With PBEsol, we obtain for Zn3Mg2Se5 [R3m] a formation energy of -0.87 eV per atom.

Calculations on ScFe2BiO6 [R3] (evaluated at temperature T = 300 K) with r2SCAN+U yield an upper cut-off frequency enclosing 50% of the integrated spectral thermal conductivity κ(ω) for 100 nm grains of 59 cm-1 and an upper cut-off frequency enclosing 90% of the integrated spectral thermal conductivity κ(ω) for 100 nm grains of 254 cm-1.

With r2SCAN, we obtain for NiZr5Ge3(11-22) [P6_3/mcm] (non-spin-polarized) an electron work function of 3.81 eV.

With r2SCAN, we obtain for Zn2Ru2LaC [P4/mmm] a real part of the dielectric function at 633 nm of 0.98 and an imaginary part of the relative permittivity at 633 nm of 17.